{"formula": "Hf3C2N", "sg": "Immm", "xc": "PBEsol+SOC", "Eliashberg coupling constant λ": 0.34, "Σλ_ν/λ for the three lowest phonon branches (ν = 1–3) [%]": 17, "critical temperature for superconductivity [K]": 0.14, "anisotropic superconducting transition temperature [K]": 0.14, "superconducting transition temperature from the McMillan formula [K]": 0.19, "Allen–Dynes Tc [K]": 0.19}
{"formula": "Nd4MgIr", "sg": "F-43m", "xc": "DFT-r2SCAN", "Eliashberg coupling constant λ": 0.53, "Σλ_ν/λ for the three lowest phonon branches (ν = 1–3) [%]": 10, "critical temperature for superconductivity with the 4f electrons treated as nonmagnetic [K]": 0.77, "superconducting transition temperature from an anisotropic calculation without 4f moments [K]": 0.81, "McMillan superconducting critical temperature in the absence of 4f moments [K]": 0.88, "Allen–Dynes Tc neglecting 4f magnetic moments [K]": 0.90}
{"formula": "Ti4CO", "sg": "I41md", "xc": "DFT-r2SCAN", "Eliashberg coupling constant λ": 0.26, "Σλ_ν/λ for the three lowest phonon branches (ν = 1–3) [%]": 13, "critical temperature for superconductivity [K]": 0.00, "anisotropic superconducting transition temperature [K]": 0.00, "electronic specific heat coefficient γ including electron-phonon enhancement [mJ/(K² mol of formula units)]": 6.7, "electronic density of states N(EF) for both spin directions [per eV per atom]": 0.38}
{"formula": "HgSb2", "sg": "P-3m1", "xc": "PBEsol+SOC", "Eliashberg coupling constant λ": 0.72, "Σλ_ν/λ for the three lowest phonon branches (ν = 1–3) [%]": 51, "critical temperature for superconductivity [K]": 2.1, "anisotropic superconducting transition temperature [K]": 2.2, "superconducting transition temperature from the McMillan formula [K]": 2.3, "Allen–Dynes Tc [K]": 2.4}
{"formula": "BaGe6 (barium germanide)", "sg": "Cmcm", "xc": "DFT-r2SCAN", "Eliashberg coupling constant λ": 0.66, "Σλ_ν/λ for the three lowest phonon branches (ν = 1–3) [%]": 18, "critical temperature for superconductivity [K]": 2.6, "anisotropic superconducting transition temperature [K]": 2.8, "superconducting transition temperature from the McMillan formula [K]": 2.9, "Allen–Dynes Tc [K]": 3.0}
{"formula": "Ti-Pd-Zn compound Ti4PdZn", "sg": "P4/mmm", "xc": "DFT-r2SCAN", "Eliashberg coupling constant λ": 0.41, "Σλ_ν/λ for the three lowest phonon branches (ν = 1–3) [%]": 34, "critical temperature for superconductivity [K]": 0.37, "anisotropic superconducting transition temperature [K]": 0.43, "superconducting transition temperature from the McMillan formula [K]": 0.44, "Allen–Dynes Tc [K]": 0.45}
{"formula": "Y3As2S", "sg": "Immm", "xc": "DFT-r2SCAN", "Eliashberg coupling constant λ": 0.23, "Σλ_ν/λ for the three lowest phonon branches (ν = 1–3) [%]": 11, "critical temperature for superconductivity [K]": 0.00, "anisotropic superconducting transition temperature [K]": 0.00, "electronic specific heat coefficient γ including electron-phonon enhancement [mJ/(K² mol of formula units)]": 4.2, "electronic density of states N(EF) for both spin directions [per eV per atom]": 0.24}
{"formula": "SrGaSi (strontium gallium silicide)", "sg": "P-6m2", "xc": "DFT-r2SCAN", "Eliashberg coupling constant λ": 3.78, "Σλ_ν/λ for the three lowest phonon branches (ν = 1–3) [%]": 95, "critical temperature for superconductivity [K]": 8.8, "anisotropic superconducting transition temperature [K]": 9.0, "superconducting transition temperature from the McMillan formula [K]": 5.1, "Allen–Dynes Tc [K]": 8.1}